Simulation summary

Li7NbO6 in R3, no. 146
functional: DFT (r2SCAN)
largest thickness-shear coupling k²: 7.0 %
maximum effective transverse piezoelectric stress constant of a clamped thin film: 0.86 C m⁻²
largest piezoelectric energy harvesting (PEH) figure of merit: 6.5 GPa

KLiSi2O5 in P21
functional: DFT (r2SCAN)
largest thickness-shear coupling k²: 1.2 %
maximum effective transverse piezoelectric stress constant of a clamped thin film: 0.19 C m⁻²
largest piezoelectric energy harvesting (PEH) figure of merit: 0.59 GPa

Sm3Si6N11 in P4bm
functional: DFT (r2SCAN)
largest thickness-shear coupling k²: 3.1 %
maximum effective transverse piezoelectric stress constant of a clamped thin film: 0.16 C m⁻²
largest piezoelectric energy harvesting (PEH) figure of merit: 0.22 GPa

yttrium platinum antimonide in F-43m, no. 216
functional: DFT (r2SCAN)
largest thickness-shear coupling k²: 1.4 %
maximum effective transverse piezoelectric stress constant of a clamped thin film: 0.41 C m⁻²
largest piezoelectric energy harvesting (PEH) figure of merit: 1.0 GPa

NiTaO4 in I4_1md, no. 109
functional: r²SCAN+U and HSE06
largest thickness-shear coupling k²: 0.4 %
maximum effective transverse piezoelectric stress constant of a clamped thin film: 0.16 C m⁻²
largest piezoelectric energy harvesting (PEH) figure of merit: 0.1 GPa

GaAlSb2 in R3m
functional: r²SCAN+rVV10 and r²SCAN
largest thickness-shear coupling k²: 0.5 %
maximum effective transverse piezoelectric stress constant of a clamped thin film: 0.16 C m⁻²
largest piezoelectric energy harvesting (PEH) figure of merit: 0.2 GPa

La3Si6N11 in P4bm
functional: DFT (r2SCAN)
largest thickness-shear coupling k²: 2.8 %
maximum effective transverse piezoelectric stress constant of a clamped thin film: 0.17 C m⁻²
largest piezoelectric energy harvesting (PEH) figure of merit: 0.2 GPa

BaAlF5 in P212121
functional: DFT (r2SCAN)
largest thickness-shear coupling k²: 0.7 %
maximum effective transverse piezoelectric stress constant of a clamped thin film: 0.15 C m⁻²
largest piezoelectric energy harvesting (PEH) figure of merit: 0.3 GPa

zinc-blende manganese monotelluride
functional: r²SCAN+rVV10 and PBEsol+U
largest thickness-shear coupling k²: 0.1 %
maximum effective transverse piezoelectric stress constant of a clamped thin film: 0.03 C m⁻²
largest piezoelectric energy harvesting (PEH) figure of merit: 0.02 GPa

NiAsO3 in P1, no. 1
functional: r²SCAN+U and HSE06
largest thickness-shear coupling k²: 12.3 %
maximum effective transverse piezoelectric stress constant of a clamped thin film: 1.00 C m⁻²
largest piezoelectric energy harvesting (PEH) figure of merit: 9.2 GPa

ordered Ba0.5Sr0.5ZnOSe in P3m1, no. 156
functional: DFT (r2SCAN)
largest thickness-shear coupling k²: 4.2 %
maximum effective transverse piezoelectric stress constant of a clamped thin film: 0.40 C m⁻²
largest piezoelectric energy harvesting (PEH) figure of merit: 1.6 GPa

BaLaZnNbO6 in P1, no. 1
functional: DFT (r2SCAN)
largest thickness-shear coupling k²: 4.5 %
maximum effective transverse piezoelectric stress constant of a clamped thin film: 1.17 C m⁻²
largest piezoelectric energy harvesting (PEH) figure of merit: 3.5 GPa

Lu2V2O7 in P1, no. 1
functional: r²SCAN+U and HSE06
largest thickness-shear coupling k²: 3.7 %
maximum effective transverse piezoelectric stress constant of a clamped thin film: 1.48 C m⁻²
largest piezoelectric energy harvesting (PEH) figure of merit: 4.8 GPa

ordered CuIn0.5Al0.5Se1.5S0.5 in P1, no. 1
functional: DFT (r2SCAN)
largest thickness-shear coupling k²: 0.7 %
maximum effective transverse piezoelectric stress constant of a clamped thin film: 0.16 C m⁻²
largest piezoelectric energy harvesting (PEH) figure of merit: 0.3 GPa

ScGa3N4 in Cm
functional: DFT (r2SCAN)
largest thickness-shear coupling k²: 5.2 %
maximum effective transverse piezoelectric stress constant of a clamped thin film: 0.92 C m⁻²
largest piezoelectric energy harvesting (PEH) figure of merit: 7.8 GPa

SiP2Se6 in R3
functional: r²SCAN+rVV10 and r²SCAN
largest thickness-shear coupling k²: 0.6 %
maximum effective transverse piezoelectric stress constant of a clamped thin film: 0.20 C m⁻²
largest piezoelectric energy harvesting (PEH) figure of merit: 0.32 GPa

Sc3AsO7 in C2221
functional: DFT (r2SCAN)
largest thickness-shear coupling k²: 0.6 %
maximum effective transverse piezoelectric stress constant of a clamped thin film: 0.55 C m⁻²
largest piezoelectric energy harvesting (PEH) figure of merit: 1.5 GPa